cadmium mercury selenide CdHg5Se6 in P31m, No. 157
functional: DFT-PBEsol
conventional cell volume (12 atoms): 347.0 Å³

Ga3AlN3As in P3m1, No. 156
functional: DFT-PBEsol
unit-cell volume (16 atoms): 217.6 Å³

TlPb2Cl2F5 in C2/m, No. 12
functional: r²SCAN+rVV10
unit-cell volume: 406.4 Å³
number of formula units Z: 2
volume per atom: 20.32 Å³

intermetallic ZrTi2Co in Cmcm, No. 63
functional: DFT (r2SCAN)
volume of the conventional unit cell: 268.2 Å³
number of atoms in the cell: 16

cesium manganese fluoride Cs8Mn5F24 in P4/mmm, No. 123
functional: r²SCAN+U
unit cell volume (Z = 1): 694.5 Å³

intermetallic Nb2V3Zn in Amm2, No. 38
functional: DFT-PBEsol
conventional cell volume: 175.7 Å³
number of atoms in the cell: 12
volume per atom: 14.65 Å³

Ba2N in P63mc
functional: r²SCAN+rVV10
unit cell volume: 208.4 Å³
number of atoms in the cell: 6
volume per atom: 34.73 Å³

ScAl2Te4 in R-3m
functional: r²SCAN+rVV10
volume of the conventional unit cell (hexagonal axes): 651.6 Å³
number of atoms in the cell: 21

CsCl-type LaMg
functional: DFT (r2SCAN)
volume of the conventional unit cell: 62.73 Å³
number of formula units Z: 1

intermetallic In2AgSn2 in P-3m1, No. 164
functional: hybrid DFT (HSE06)
cell volume (Z = 1): 134.9 Å³

sodium calcium osmium oxide NaCa3OsO6 in R-3c, No. 167
functional: DFT (r2SCAN)
cell volume V (hexagonal axes, Z = 6): 827.6 Å³

zirconium cobalt ruthenium silicide Zr4CoRu3Si4 in P-1, No. 2
functional: r²SCAN+rVV10
unit cell volume: 188.5 Å³
number of formula units Z: 1